Computed values

rhombohedral K3Tl3CoO8 (R-3m) by DFT (r2SCAN) → effective density of states in the valence band at room temperature 1.1e+20 per cm³, energy offset ΔE to the next same-spin valence band 0.00 eV, magnitude of the VBM offset between spin channels 0.21 eV
GaVO3 (P63/mmc) by r2SCAN+U → effective density of states in the valence band at room temperature 6e+20 per cm³, energy offset ΔE to the next same-spin valence band 0.00 eV, magnitude of the VBM offset between spin channels 1.80 eV
triclinic ReH6Cl12 (P-1) by r2SCAN+rVV10 → effective density of states in the valence band at room temperature 2.5e+20 per cm³, energy offset ΔE to the next same-spin valence band 1.06 eV, magnitude of the VBM offset between spin channels 1.07 eV
tetragonal CsEuBi (P4/nmm) by r2SCAN+rVV10 → effective density of states in the valence band at room temperature 4.8e+21 per cm³, energy offset ΔE to the next same-spin valence band 0.00 eV, magnitude of the VBM offset between spin channels 0.96 eV
monoclinic Cr2P4O13 (P21/c) by r2SCAN+U → effective density of states in the valence band at room temperature 6.5e+20 per cm³, energy offset ΔE to the next same-spin valence band 0.00 eV, magnitude of the VBM offset between spin channels 0.88 eV
orthorhombic RbAuNpS3 (Cmcm) by r2SCAN+rVV10 → effective density of states in the valence band at room temperature 7.8e+19 per cm³, energy offset ΔE to the next same-spin valence band 0.01 eV, magnitude of the VBM offset between spin channels 0.28 eV
SrCr(PO4)2 (C2/m) by r2SCAN+U → effective density of states in the valence band at room temperature 2.9e+20 per cm³, energy offset ΔE to the next same-spin valence band 0.27 eV, magnitude of the VBM offset between spin channels 0.35 eV
trigonal NaTlNpBr6 (P-31c) by r2SCAN+rVV10 → effective density of states in the valence band at room temperature 2.8e+19 per cm³, energy offset ΔE to the next same-spin valence band 0.00 eV, magnitude of the VBM offset between spin channels 0.06 eV
rhombohedral SrMoF6 (R-3) by r2SCAN+U → effective density of states in the valence band at room temperature 1.4e+21 per cm³, energy offset ΔE to the next same-spin valence band 0.00 eV
trigonal RbTlMoBr6 (P-31c) by r2SCAN+U+rVV10 → effective density of states in the valence band at room temperature 1.1e+21 per cm³, energy offset ΔE to the next same-spin valence band 0.00 eV, magnitude of the VBM offset between spin channels 0.67 eV
trigonal BaPtNpO6 (P312) by DFT (r2SCAN) → effective density of states in the valence band at room temperature 1.7e+20 per cm³, energy offset ΔE to the next same-spin valence band 0.00 eV, magnitude of the VBM offset between spin channels 0.01 eV
triclinic Ni3Mo2O8(SeO3) (P-1) by r2SCAN+U → effective density of states in the valence band at room temperature 1.7e+20 per cm³, energy offset ΔE to the next same-spin valence band 0.18 eV, magnitude of the VBM offset between spin channels 0.29 eV
trigonal CsNiIrBr6 (P312) by r2SCAN+U+rVV10 → effective density of states in the valence band at room temperature 7.3e+20 per cm³, energy offset ΔE to the next same-spin valence band 0.01 eV, magnitude of the VBM offset between spin channels 0.01 eV
monoclinic Ga2UCl6 (P21/c) by r2SCAN+U → effective density of states in the valence band at room temperature 5.5e+20 per cm³, energy offset ΔE to the next same-spin valence band 0.00 eV, magnitude of the VBM offset between spin channels 0.36 eV
cubic Tm2Mn2O7 (Fd-3m) by r2SCAN+U → effective density of states in the valence band at room temperature 2.1e+20 per cm³, energy offset ΔE to the next same-spin valence band 0.00 eV, magnitude of the VBM offset between spin channels 0.02 eV